Computed values

Within DFT (r2SCAN), NbV5Ru6 (Cmmm) is found to have a partial DOS of Nb 4d states at EF per eV and Nb atom of 0.67, a partial DOS of V 3d states at EF per eV and V atom of 1.43 and a partial DOS of Ru 4d states at EF per eV and Ru atom of 0.61. SnTeSe4 (C2/m) was studied in r2SCAN+rVV10 shifted to the HSE06 gap, where its refractive index at 589 nm for light polarized at 21° to a equals 4.04, its n(589 nm) at 11° from c equals 3.97 and its real part of the refractive index for E ∥ b at 589 nm equals 4.16. RbNa(SH)2 (I4/m) was studied in DFT (r2SCAN), where its E above hull equals 11 meV/atom, its E_coh equals 2.92 eV/atom and its calculated density equals 2.29 g/cm3. BaPdPt2Ga4 (R-3m) was studied in DFT (r2SCAN), where its partial DOS of Ba 5d states at EF per eV and Ba atom equals 0.28, its partial DOS of Pd 4d states at EF per eV and Pd atom equals 0.16, its partial DOS of Pt 5d states at EF per eV and Pt atom equals 0.20, its partial DOS of Ga 4s states at EF per eV and Ga atom equals 0.058 and its partial DOS of Ga 4p states at EF per eV and Ga atom equals 0.22. Within r2SCAN+rVV10, K2CeUS4 (P2/m) is found to have a partial DOS of Ce 5d states at EF per eV and Ce atom of 0.017, a partial DOS of Ce 4f states at EF per eV and Ce atom of 0.006, a partial DOS of U 6d states at EF per eV and U atom of 0.020, a partial DOS of U 5f states at EF per eV and U atom of 0.15 and a partial DOS of S 3p states at EF per eV and S atom of 0.004. SrVTeO6 (P-31c) (at 600 K) was studied in DFT (r2SCAN), where its lattice thermal conductivity along the a axis within a single 100 nm grain equals 2.1 W/mK, its b-axis lattice thermal conductivity of a single 100 nm grain equals 2.1 W/mK and its lattice thermal conductivity along the c axis within a single 100 nm grain equals 1.2 W/mK. ZrTiW (Imma) was studied in DFT (r2SCAN), where its abs. cross section per particle volume (small sphere in water, 400–700 nm) equals 10 μm²/μm³ and its abs. cross section per particle volume (small sphere in water, 700–1350 nm) equals 4.6 μm²/μm³. Within DFT (r2SCAN), Mo2CoB2 (Immm) (+1% biaxial strain in the (001) plane, other dimensions held) is found to have an electronic DOS in a window of about ±0.2 eV centered on the Fermi energy of 0.529 states/eV per atom, an energy relative to the unstrained structure of 4.894 meV/atom and a half-trace of the in-plane stress tensor (compression negative) of 7.536 GPa. Within r2SCAN+SOC, Co3Rh2 (C2/m) is found to have a magnetic anisotropy energy density of 0.83 MJ/m³, a μ₀H_K of 1.4 T, a magnetic hardness parameter √(K/(μ₀M_s²)) of 0.69, a theoretical maximum energy product of 437 kJ/m³ and a magnetic polarization J (spin only) of 1.48 T. InSiTe3 (P-31m) was studied in evGW0, where its computed electronic band gap equals 1.1 eV. Ti5In3 (P4/mmm) was studied in DFT (r2SCAN), where its computed electronic band gap equals 0.0 eV. ThMg2Si2 (P-3m1) was studied in derived from the RPA on the volume (on r2SCAN's orbitals), where its RPA partial density of Th equals 3.29 g/cm3. Within DFT (r2SCAN), the 119Sn Mössbauer spectrum of La2YSn7 (Cmmm) is found to have an average isomer shift relative to CaSnO3 or SnO2 of 2.28 mm/s. A V_{O}^0 center (next to 3 Sc and 3 Zn) in Sc2Zn2O5 (P-3m1) (36-atom cell, from the pure elements) was studied in MACE-MPA-0 (machine-learned potential), where its ΔEf equals 5.2 eV. A Cl_{O} center in cubic zirconium tungstate (P213) (site 4a at 0.48 0.48 0.48) was studied in r2SCAN with HSE06 band edges (remark: further charges may be stable), where its donor level (+1/0) above Ev equals 3.88 eV and its donor level (+1/0) below Ec equals 1.30 eV. Within r2SCAN+rVV10, Fm-3m NdS(100) deposited on P42/mnm IrO2(110) is found to have a W_sep of 2.97 J m-2, a shortest interatomic distance across the interface of 2.25 angstrom and a work function of NdS minus that of IrO2 of -3.76 eV. Within DFT (r2SCAN), AcPd4Al (Cmmm) is found to have a width of the hyperbolic region of 0.00 eV and an average interband ε₂ between 800 and 2500 nm of 46. Within r2SCAN+U, Mn2(PO4)Cl (Pna21) is found to have a mean Mn on-site force constant of 123 N/m, a mean P on-site force constant of 1002 N/m, a mean O on-site force constant of 329 N/m and a mean Cl on-site force constant of 63 N/m. UB4O8 (C2/c) was studied in hybrid DFT (HSE06), where its computed Eg^dir equals 2.84 eV. Within DFT (r2SCAN), Ta6RhIr (Pm-3) is found to have a Re(ε) at 633 nm of 4.6 and a dielectric loss factor ε″ at 633 nm wavelength of 40. Ba2Cu2Cm2Ti2O11 (P4/mmm) was studied in DFT (r2SCAN), where its electron effective mass m* equals 1.10 mₑ. Within ensemble Monte Carlo (on r2SCAN's valleys corrected by HSE06), RbKSi6As6 (Pm) (bands: hse06, direction: fastest, kelvin: 300, field: 100, length: 50) (remark: with couplings borrowed from higher states) is found to have an electron peak velocity v_peak of 1.14 10⁷ cm/s, a field E at which electron vd reaches 90% of v_max of 61 kV/cm, an electron drift velocity at 100 kV/cm of 1.14 10⁷ cm/s, an average electron energy at 100 kV/cm of 0.141 eV, an average electron velocity over the first 50 nm at 100 kV/cm of 1.25 10⁷ cm/s and a μe along the field (Monte Carlo) of 300 cm2/V·s. Ba2YInSe5 (Cmc21) (at 600 K) was studied in r2SCAN+rVV10, where its median speed of the phonons responsible for heat conduction along the hardest heat-flow direction equals 1.3 km/s and its median lifetime of heat-carrying phonons along the direction of lowest thermal conductivity equals 8.7 ps. Within r2SCAN+rVV10 with HSE06 band edges, P-3m1 BaMg2P2(0001) on top of F-43m GaSb(111)A is found to have a valence-band offset (BaMg2P2 minus GaSb) of -1.29 eV and a conduction-band offset (BaMg2P2 minus GaSb) of -0.152 eV. Pt5Ge (C2/m) was studied in DFT (r2SCAN), where its zz component of the Ge electric-field-gradient tensor in its principal axis system equals 9.99 ×10²¹ V/m², its Ge quadrupolar asymmetry parameter ηQ equals 0.36, its size of the Ge NMR quadrupolar coupling CQ equals 47.3 MHz and its highest nuclear quadrupole resonance frequency of germanium equals 7.81 MHz. BaPd (Cmcm) was studied in DFT (r2SCAN), where its superconducting Tc for a Coulomb pseudopotential of 0.10 equals 0.00 K and its superconducting Tc for a Coulomb pseudopotential of 0.16 equals 0.00 K. Within DFT (r2SCAN), Ca2Zn2In3 (Cmcm) is found to have a NN Zn–In separation of 2.66 angstrom and a NN Ca–In separation of 3.22 angstrom. CaAc2HfO6 (P21/c) was studied in DFT (r2SCAN), where its E above hull equals 0.0 meV/atom, its E_coh equals 6.93 eV/atom, its calculated density equals 8.41 g/cm3 and its heat of formation with spin-orbit effects included equals -3.670 eV/atom. silver metaborate (Cc) was studied in DFT (r2SCAN), where its hole eff. mass (34° from ab-plane normal) equals 0.62 mₑ, its hole effective mass mh* at 34° from [100] equals 1.2 mₑ and its hole effective mass along the b axis equals 16 mₑ. Within DFT (r2SCAN), In2B2Al3As7 (R3m) (-1% biaxial strain in the (0001) plane) is found to have a reflectance at 589 nm of 32.72 %, a real part of the complex refractive index at 589 nm of 3.621, an extinction coefficient k at 589 nm of 0.419, a real part of the complex refractive index at 193 nm of 1.405 and an extinction coefficient k at 193 nm of 2.730. Within GAM, CH2As4 (P1) (remark: doubtful) is found to have an electron effective mass m* of 0.36 mₑ. Pm-3m Ti3AlN(110) deposited on F-43m BN(110) was studied in r2SCAN+rVV10, where its shortest interatomic distance across the interface equals 1.93 angstrom and its interface dipole equals -1.65 eV.